First-principles data

[DFT (r2SCAN)] WGe [P213], dilute As solute: E_sol(As) = 0.06 eV, heat of solution of arsenic at its solubility limit = 0.23 eV, As solute misfit volume ΔV = 0.4 Å^3, heat of solution at saturation minus that from the element = 0.16 eV